r2SCAN+rVV10 gives C10H13ClN2O4 [P21, #4] a volume of the conventional unit cell (60 atoms) of 573.6 Å³.
PET-OMat-S+D3(BJ) (machine-learned potential) predicts that Hf3ZrO8 [P-4m2, #115] has a unit cell volume of 133.2 Å³ and a number of atoms in the cell of 12.
DFT-PBE gives HgTe [F-43m] a unit cell volume (8 atoms) of 297.2 Å³.
r2SCAN+rVV10 gives Be4ON2 [Fd-3m, #227] a unit-cell volume of 386.4 Å³ and a number of formula units Z of 8.
DFT (r2SCAN) predicts that Mg2Pb5S5Se2 [Cm, #8] has a unit cell volume (28 atoms) of 697.2 Å³ and a volume per atom of 24.90 Å³.
hybrid DFT (HSE06) gives In2Al3N4As [R3m, #160] a unit cell volume (hexagonal axes, 30 atoms) of 431.1 Å³.
OFR2 gives Sc2RuCo [P4/mmm, #123] a unit cell volume of 61.65 Å³ and a number of atoms in the cell of 4.
r2SCAN+rVV10 gives C6H4N2S4 [P21/c] a volume of the conventional unit cell of 427.5 Å³ and a number of formula units Z of 2.
DFT-PBEsol predicts that magnesium scandium selenide [I-4, #82] has a unit-cell volume (Z = 2) of 399.0 Å³.
DFT (r2SCAN) gives In3GaAlSb5 [R3m, #160] a conventional cell volume (hexagonal axes, 30 atoms) of 982.4 Å³.
DFT (r2SCAN) predicts that Ta6NiRh [Pm-3, #200] has a volume of the conventional unit cell of 132.8 Å³ and a number of formula units Z of 1.
DFT-PBEsol gives Zn2GaAl2 [P-3m1, #164] a volume of the conventional unit cell of 86.52 Å³ and a number of atoms in the cell of 5.
DFT-PBEsol predicts that TaNbN2 [P-3m1, #164] has a volume of the conventional unit cell of 42.43 Å³, a number of formula units Z of 1 and a volume per atom of 10.61 Å³.
DFT (r2SCAN) gives MgAuAl [Cmcm, #63] a cell volume (12 atoms) of 216.5 Å³.
DFT-PBEsol gives Ta2Al [P63/mmc] a unit cell volume of 100.5 Å³, a number of formula units Z of 2 and a volume per atom of 16.74 Å³.
rigid-ion Morse (force field) predicts that strontium stannate [Imma, #74] has a unit-cell volume (20 atoms) of 267.7 Å³.
DFT-PBEsol predicts that KBaTeF [P4/nmm] has a cell volume (8 atoms) of 238.9 Å³.
DFT-PBEsol predicts that LiBaPdH3 [P63/mmc, #194] has a unit cell volume (Z = 2) of 170.4 Å³.
DFT-PBEsol gives Al4Ta3C6 [R-3m, #166] a volume of the conventional unit cell (hexagonal axes, 39 atoms) of 432.8 Å³.
hybrid DFT (HSE06) predicts that Zr3In2Al [P4/mmm, #123] has a cell volume (6 atoms) of 125.7 Å³ and a volume per atom of 20.95 Å³.
r2SCAN+rVV10 gives CuCd2AlTe4 [I-4, #82] a unit cell volume (16 atoms) of 488.6 Å³ and a volume per atom of 30.54 Å³.
r2SCAN+rVV10 gives CaAgUSe4 [Imma, #74] a volume of the unit cell (28 atoms) of 792.7 Å³ and a volume per atom of 28.31 Å³.
DFT (LDA) gives Sr2TiSnO6 [P4/mmm, #123] a unit-cell volume (Z = 1) of 122.9 Å³.
SevenNet-0+D3(BJ) (machine-learned potential) gives magnesium germanium phosphide [I-42d, #122] a volume of the conventional unit cell of 348.4 Å³ and a number of atoms in the cell of 16.